Simulation summary

At the PBE level, Cu2NiO4 (space group I4_1/a) shows a volume of the unit cell of 279.8 Å³ and a number of formula units Z of 4.

According to rev-vdW-DF2, 2H-WS2 (space group P63/mmc) has a volume of the unit cell (6 atoms) of 107.9 Å³.

At the r2SCAN+rVV10 level, Ir4Ru (space group I4/m) shows a volume of the unit cell of 139.3 Å³ and a number of atoms in the cell of 10.

According to r²SCAN, Si4GeC3 (space group P-43m) has a volume of the unit cell (8 atoms) of 102.1 Å³.

According to PBE+U, FeVSr2O5 (space group Fmm2) has a volume of the unit cell (Z = 8) of 1022 Å³.

According to HSE06, BaRbP (space group P6_3/mmc) has a volume of the unit cell (6 atoms) of 196.7 Å³.

At the PET-OMAD-S+D3(BJ) (machine-learned potential) level, B4N3P (space group R-3m) shows a volume of the unit cell (hexagonal axes) of 508.0 Å³ and a number of atoms in the cell of 48.

At the r²SCAN level, Cr2Rh2C (space group R-3m) shows a volume of the unit cell (hexagonal axes, 15 atoms) of 169.9 Å³.

According to r2SCAN+rVV10, FeCuK2Br6 (space group P2_1/c) has a volume of the unit cell (Z = 2) of 534.4 Å³ and a volume per atom of 26.72 Å³.

According to MACE-MPA-0 (machine-learned potential), Ca6CN2Te (space group P4/mmm) has a volume of the unit cell (Z = 1) of 211.4 Å³.

At the r²SCAN level, Ta3Pd (space group P4/nmm) shows a volume of the unit cell of 137.5 Å³ and a number of atoms in the cell of 8.

According to PBEsol, Sc3AlN4 (space group C2/m) has a volume of the unit cell of 168.4 Å³ and a number of formula units Z of 2.

At the PBE level, CoP4 (cobalt tetraphosphide) (space group Immm) shows a volume of the unit cell (Z = 2) of 156.2 Å³.

At the LDA level, ordered Mg0.5Zn0.5Se (space group Pmc2_1) shows a volume of the unit cell (8 atoms) of 187.1 Å³.

At the AM05 level, c-boron nitride shows a volume of the unit cell (Z = 4) of 47.35 Å³.

At the r²SCAN level, Sr2RhC2 (space group P-3m1) shows a volume of the unit cell of 104.7 Å³ and a number of atoms in the cell of 5.

At the r²SCAN level, Pt3Te2 (space group R32) shows a volume of the unit cell (hexagonal axes, 15 atoms) of 319.0 Å³.

At the PET-OMAD-S (machine-learned potential) level, Ir (space group R-3m) shows a volume of the unit cell (hexagonal axes) of 126.3 Å³ and a number of atoms in the cell of 9.

At the PBE level, Fe5Co3Ni2 (space group Cmmm) shows a volume of the unit cell (20 atoms) of 230.0 Å³.

According to r2SCAN+rVV10, Ba3Al2Si2H4 (space group R-3m) has a volume of the unit cell (hexagonal axes, 33 atoms) of 691.0 Å³.

According to r²SCAN, RhCo5Ti6 (space group Immm) has a volume of the unit cell (24 atoms) of 326.9 Å³.

At the PBE level, Li3SbTe3S (space group R3m) shows a volume of the unit cell (hexagonal axes) of 890.3 Å³ and a number of formula units Z of 3.

At the PBEsol level, Mg2SSe (space group Pmmn) shows a volume of the unit cell (8 atoms) of 150.2 Å³.

According to r2SCAN+rVV10, Cs3TlCl4 (space group Im-3m) has a volume of the unit cell of 518.2 Å³ and a number of formula units Z of 2.